DFT results

Q: What does HSE06 + SOC give for free carriers (electrons) in AsS3Sb [Pnma]?
A: The maximum power factor divided by relaxation time at 300 K is 13 ×10¹⁰ W/(m K² s), the maximum power factor divided by relaxation time at 600 K is 38 ×10¹⁰ W/(m K² s) and the maximum power factor divided by relaxation time at 900 K is 59 ×10¹⁰ W/(m K² s).

Task: estimate the r2SCAN result for Zr6SnBi intermetallic [Amm2].
Answer: calculated band gap E_g 0.00 eV

Task: estimate the LDA result for the (100) surface of Rh2Cu5 [C2/c] (11.4 Å film).
Answer: vacuum work function 4.62 eV

Task: estimate the r²SCAN+rVV10 result for R-3c AlF3(10-11) on Cmc21 Ge2ON2(110), fit 2.
Answer: work per unit area to separate the interface into two free surfaces 1.03 J/m2, minimum distance across the interface d_min 1.79 Å and interface dipole potential step ΔV 2.93 eV

Task: estimate the r²SCAN+rVV10 shifted to the HSE06 gap result for CH6N5NaO3 [C2/c].
Answer: refractive index in the long-wavelength limit 1.60, electronic part of the relative permittivity (ε_el) 2.56, 589 nm refractive index 1.62, birefringence in the long-wavelength limit 0.283, birefringence value (Δn) at λ = 589 nm 0.306 and Abbe no. 37

Q: What does HSE06 give for the magnesium aluminum telluride MgAl2Te4 [I-42m]?
A: The calculated band gap E_g is 2.27 eV.

Q: What does r2SCAN give for O8P2SrTe [P2_1/c]?
A: The E_hull is 0.0 meV per atom, the E_coh is 5.14 eV atom⁻¹, the mass density is 4.23 g cm⁻³ and the formation energy with SOC is -2.340 eV atom⁻¹.

Q: What does r2SCAN give for the magnesium nickel antimonide Mg4Ni5Sb4 [R3m]?
A: The Ni 3d projected DOS at the Fermi level (states/eV per Ni atom) is 0.59, the Sb 5s projected DOS at the Fermi level (states/eV per Sb atom) is 0.033 and the Sb 5p projected DOS at the Fermi level (states/eV per Sb atom) is 0.50.

Q: What does r²SCAN+rVV10 give for ordered PuI0.5Br1.5 [C2/m]?
A: The E_hull is 39 meV per atom, the E_coh is 3.89 eV atom⁻¹ and the mass density is 7.16 g cm⁻³.

Task: estimate the r2SCAN result for TiPt6Pd intermetallic [P4/mmm].
Answer: lowest zone-center optical phonon frequency (negative if imaginary) 86.20 cm^-1

Q: What does r2SCAN give for Ti3Ru4Al intermetallic [R-3m]?
A: The average partial charge on titanium by Bader partitioning is 1.45 e, the average partial charge on ruthenium by Bader partitioning is -1.55 e and the average partial charge on aluminum by Bader partitioning is 1.83 e.

Task: estimate the r²SCAN+U result for As3FeO9 [Cc].
Answer: shear modulus μ 33.5 GPa, modulus of elasticity 81.8 GPa, ν 0.22, mass density 3.94 g cm⁻³, K 46.2 GPa and A_U 0.45

Q: What does HSE06 give for the strontium cadmium oxide Sr2Cd3O5 [Immm] (on the lattice of Sr2Zn3O5) (remark: doubtful)?
A: The calculated min. direct gap is 1.258 eV.

Q: What does r2SCAN give for the (0001) surface of BaZn2V2O8 [P-3] (ending in half a plane of Ba over 3 O)?
A: The surface energy σ is 0.62 J/m2.

Task: estimate the r²SCAN+rVV10 result for orthorhombic yttrium fluoride (101) on a monoclinic lanthanum niobate (22-1) substrate.
Answer: work per unit area to separate the interface into two free surfaces 1.44 J/m2, minimum distance across the interface d_min 2.21 Å and interface dipole potential step ΔV 0.292 eV

Task: estimate the r²SCAN+rVV10 result for the (111) surface plane of C15b LaMgNi4 (no spin).
Answer: surface energy σ 1.74 J/m2